First-principles data

Crystal, Symmetry, Case, Theory, Remark, Result
monoclinic FeK2Ge3Se8, P2_1, -, LAK, -, lattice constant a 7.595 Å; lattice constant b 12.557 Å; lattice constant c 18.015 Å; cell angle β 97.69 degrees
SrCaTe4, P4/nbm, -, r²SCAN+rVV10, -, bulk modulus 39 GPa
tetragonal ThSiS, I4/mmm, -, HSE06 + spin-orbit coupling, -, undoped Seebeck coefficient (300 K) 57 μV/K; undoped Seebeck coefficient (600 K) 70 μV/K; undoped Seebeck coefficient (900 K) 55 μV/K
trigonal TiLaSbO6, P312, -, r²SCAN, signs depend on the cell's orientation, electrons' part of the Pockels coefficient (r22) -0.29 pm/V; electrons' part of the Pockels coefficient (r41) 0.00 pm/V
martensitic SnCo2Nb, -, -, HSE03, -, density of states within about 0.4 eV of the Fermi level 0.340 states/eV per atom; spin polarisation near the Fermi level 78.21 %; largest spin moment on one atom 1.589 μB
monoclinic InMn8Nb3, Cm, -, r²SCAN, -, mean Bader charge (Nb) 0.62 e; mean Bader charge (Mn) -0.22 e; mean Bader charge (In) -0.09 e
orthorhombic YGe3, Cmcm, -, r²SCAN, -, elastic constant (C11) 138 GPa; elastic constant (C12) 42.5 GPa; elastic constant (C13) 50.2 GPa; elastic constant (C22) 150 GPa; elastic constant (C23) 47.1 GPa; elastic constant (C33) 158 GPa
CeAl2Ge2, P-3m1, -, BEEF-vdW, -, density of states within about 0.2 eV of the Fermi level 1.271 states/eV per atom; spin polarisation near the Fermi level 69.58 %; largest spin moment on one atom 0.952 μB
tetragonal Al2PtEuGe, I4mm, -, r²SCAN, -, field gradient Vzz (Eu) 7.06 ×10²¹ V/m²; field gradient's asymmetry (Eu) 0.01; quadrupole coupling size (Eu) 154 MHz; highest NQR line (Eu) 46.2 MHz; field gradient Vzz (Al) 2.87 ×10²¹ V/m²; field gradient's asymmetry (Al) 0.47
monoclinic Al2In4NSbAs4, Pm, uniaxial [100] strain of +1%, r²SCAN+SOC, -, "energy relative to the unstrained cell 0.608 meV/atom; uniaxial stress, positive in tension 0.791 GPa"
tetragonal Bi4Ni4ZrHf2, I-42m, -, r²SCAN, -, highest polar longitudinal frequency 240 cm-1
type-I clathrate Ga3Ba4Si20, -, -, r²SCAN, -, volume 21.0 Å³ per atom